Formula; Space group; Case; Functional; Metastable (-/0) thermodynamic transition level above the valence band edge [eV]; Metastable (-/0) thermodynamic transition level below the conduction band edge [eV]; Metastable (2-/-) thermodynamic transition level above the valence band edge [eV]; Metastable (2-/-) thermodynamic transition level below the conduction band edge [eV]
β-Si3N4; #176; Ge substituting for Si neighboring Hf substituting for Si; DFT-HSE06; 4.69; 1.09; 4.07; 1.70